DFT results

the study of adsorption in HSE06 (starting from r2SCAN's structures) gives the trigonal MoGaGe (2-1-11) surface in P3₂12 an adsorption energy of CO by HSE06 of -1.905 eV.